DFT results

At the PBEsol+DMFT level, Ti2Cu3Al intermetallic in Cmmm, #65 shows an electronic heat capacity coefficient of 24.954 mJ/(mol K²).
At the r2SCAN level, Ba8Ni2Ag intermetallic in C2/m, #12 shows an E_above_hull of 93 meV atom⁻¹, an atomization energy per atom of 2.55 eV atom⁻¹, an electronic DOS g(E_F) of 0.68 per eV per atom, a Sommerfeld parameter γ from the bare DOS at E_F of 17.6 mJ/(mol K²) and a crystallographic density D_x of 4.06 g/cm^3.
According to r2SCAN, Y3Pd2Au3 in P-62m has an E_above_hull of 14 meV atom⁻¹, an atomization energy per atom of 4.77 eV atom⁻¹, an electronic DOS g(E_F) of 0.62 per eV per atom, a Sommerfeld parameter γ from the bare DOS at E_F of 11.68 mJ/(mol K²), a crystallographic density D_x of 10.46 g/cm^3 and a ΔH_f (incl. SOC) of -0.926 eV atom⁻¹.
According to r2SCAN+rVV10, amorphous Hf0.54Zr0.26Al0.15La0.05Ox (remark: a learned potential made the glass) has a vibrational entropy at 300 K of 2.32 k_B per atom and a vibrational zero-point energy of 69.9 meV atom⁻¹.